Simulation summary

Ba3Sr2In4 in P-3m1, No. 164 by DFT-PBEsol -> cell volume (Z = 1) 322.5 Å³
beta-molybdenum diboride in R-3m, No. 166 by DFT-PBEsol -> cell volume V (hexagonal axes) 162.4 Å³, number of atoms in the cell 18
Ga2NP in P3m1, No. 156 by PET-MAD-S 1.6 (machine-learned potential) -> volume of the conventional unit cell (4 atoms) 62.33 Å³, volume per atom 15.58 Å³
UI2Br2 in C2/c, No. 15 by r2SCAN+rVV10 -> cell volume V 807.4 Å³, number of atoms in the cell 20
Zr4Cu4Si3GeAs4 in I-42m, No. 121 by DFT-r2SCAN -> unit cell volume 521.7 Å³, number of formula units Z 2
MgZr2Ga in P4/mmm, No. 123 by SG4 -> cell volume V (4 atoms) 77.80 Å³
MgCuVO4 in Cmcm, No. 63 by r2SCAN+D3(BJ)-ATM -> cell volume V (Z = 4) 304.2 Å³, volume per atom 10.86 Å³
β-strontium carbodiimide by optB86b-vdW -> unit-cell volume (hexagonal axes) 204.4 Å³, number of atoms in the cell 12
Sr3Ca3SiS8 in R-3m, No. 166 by DFT-PBEsol -> unit-cell volume (hexagonal axes, Z = 3) 1117 Å³, volume per atom 24.82 Å³
CdHg2S3 in P3m1, No. 156 by PET-OMAD-S+D3(BJ) (machine-learned potential) -> cell volume (Z = 1) 146.3 Å³
β-zirconium(IV) molybdate by DFT-PBEsol -> unit cell volume (44 atoms) 568.8 Å³
Li5InO4 in P2/m by WC -> unit cell volume 93.31 Å³, number of atoms in the cell 10
Cs4TeO5 in I4 by DFT-r2SCAN -> unit cell volume (Z = 2) 477.0 Å³
monoclinic strontium chromate(VI) by AM05 -> unit-cell volume (24 atoms) 346.6 Å³
CrNb in Pm-3m, No. 221 by DFT-PBEsol -> cell volume V (2 atoms) 28.70 Å³, volume per atom 14.35 Å³
SnSb3 in Pmm2, No. 25 by DFT-HSE06 -> volume of the unit cell (Z = 1) 116.8 Å³
Cs2CuMnCl6 in I4/mmm, No. 139 by DFT-r2SCAN -> unit-cell volume (Z = 2) 525.2 Å³, volume per atom 26.26 Å³
CsPoF5 in P4mm, No. 99 by DFT-r2SCAN -> volume of the unit cell 167.0 Å³, number of formula units Z 1
HfSbBi in P4/nmm, No. 129 by mBEEF -> cell volume V (Z = 2) 150.5 Å³, volume per atom 25.09 Å³
W2SSe3 in C2/m, No. 12 by PET-OMat-S+D3(BJ) (machine-learned potential) -> volume of the unit cell 465.3 Å³, number of formula units Z 4, volume per atom 19.39 Å³
BaPt2B in Ima2, No. 46 by DFT-r2SCAN -> volume of the unit cell (16 atoms) 336.0 Å³
WSSe in P-3m1, No. 164 by GFN1-xTB (tight binding) -> volume of the conventional unit cell 107.7 Å³, number of atoms in the cell 6
Ac2NiVO6 in C2/m, No. 12 by DFT-r2SCAN -> unit cell volume 246.8 Å³, number of formula units Z 2, volume per atom 12.34 Å³
TiNi14Al in P4/mmm, No. 123 by DFT-r2SCAN -> unit cell volume 173.8 Å³, number of atoms in the cell 16
La2Ni2SiAs in P-6m2, No. 187 by DFT-PBEsol -> unit cell volume 119.6 Å³, number of atoms in the cell 6, volume per atom 19.93 Å³
LaCu2Si2 in I4/mmm, No. 139 by r2SCAN+rVV10 -> cell volume 168.7 Å³, number of atoms in the cell 10
fergusonite yttrium orthoniobate in C2/c, No. 15 by DFT-PBEsol -> unit-cell volume 289.9 Å³, number of atoms in the cell 24
Rh3Tl4Bi2 in I4/mcm, No. 140 by DFT-r2SCAN -> volume of the unit cell (Z = 4) 794.5 Å³
LaFeGaAl2 in P4/mmm, No. 123 by DFT-r2SCAN -> unit-cell volume (Z = 1) 97.15 Å³
YScInN3 in Imm2, No. 44 by DFT-PBE -> cell volume V 158.9 Å³, number of formula units Z 2, volume per atom 13.24 Å³
Cu8Se3O in F-43m by MACE-MPA-0+D3(BJ) (machine-learned potential) -> volume of the unit cell (Z = 4) 962.6 Å³
BaTe3 in P-421m by PET-OMat-S (machine-learned potential) -> cell volume V 286.2 Å³, number of atoms in the cell 8